Simulation summary

mullite-type Bi<sub>2</sub>Al<sub>4</sub>O<sub>9</sub>, Zn dopant on a Bi site by r²SCAN, against HSE06's band edges => acceptor ionization energy 0.99 eV, ionisation energy of the defect's deepest level with respect to the closer band edge 0.99 eV
CdZn2Se3 (space group Cc), K on Zn's site by r²SCAN+rVV10, against HSE06's band edges => acceptor ionization energy 0.65 eV, ionisation energy of the defect's deepest level with respect to the closer band edge 0.65 eV
Ag2CdSiSe3S (space group Cm), In on Si's site by a hydrogen-like model (on r²SCAN+rVV10's band mass) (remark: a hydrogen-like estimate) => acceptor ionization energy 0.11 eV, ionisation energy of the defect's deepest level with respect to the closer band edge 0.11 eV
Hf(CN2)2 (space group Pbcn), Y on Hf's site by r²SCAN, against HSE06's band edges => acceptor ionization energy 0.68 eV, ionisation energy of the defect's deepest level with respect to the closer band edge 0.68 eV, defect PL peak position 2.48 eV, classical carrier capture barrier ΔE<sub>b</sub> 2.23 eV
MgCdSi<sub>2</sub>As<sub>4</sub> (space group I-4), Li dopant on a Cd site by a hydrogen-like model (on r²SCAN's band mass) (remark: a hydrogen-like estimate) => acceptor ionization energy 0.03 eV, ionisation energy of the defect's deepest level with respect to the closer band edge 0.03 eV